Compound; Space group; Case; Functional; Average DOS within approximately ±0.4 eV of the Fermi level [states/eV per atom]
LaYZnAl; F-43m; neutral vacant lanthanum site, cell size N_atoms = 32; r2SCAN; 0.715